formula	symmetry	system	functional	result
Sc2C	P-3m1	scandium-site silver, with 5.56% silver	DFT (LDA)	density of states N(E) averaged over approximately EF ± 0.4 eV 0.772 states/eV per atom
V7Ru	Im-3m	-	r2SCAN+rVV10	density of states N(E) averaged over approximately EF ± 0.4 eV 1.264 states/eV per atom
Rh3Al2Pt22	P1	close pair	DFT-PBEsol	density of states N(E) averaged over approximately EF ± 0.4 eV 1.179 states/eV per atom
Ti2C	P-3m1	-	DFT-HSE06	density of states N(E) averaged over approximately EF ± 0.4 eV 0.514 states/eV per atom
WMoIrRh	Pmmm	neutral W vacancy, 32-atom cell	HSEsol	density of states N(E) averaged over approximately EF ± 0.4 eV 0.500 states/eV per atom
Ca2Pd2Si	Fdd2	neutral antisite silicon on the palladium sublattice, periodic cell with 30 atoms	r2SCAN+SOC	density of states N(E) averaged over approximately EF ± 0.4 eV 0.354 states/eV per atom
Y4PbPTe2	Imma	-	r2SCAN+rVV10	density of states N(E) averaged over approximately EF ± 0.4 eV 0.264 states/eV per atom
Sr6FeCoC8	P-1	-	DFT-HSE06	density of states N(E) averaged over approximately EF ± 0.4 eV 0.204 states/eV per atom; near-EF spin polarization 5.48 %; highest spin magnetic moment among all atomic sites 2.045 Bohr magnetons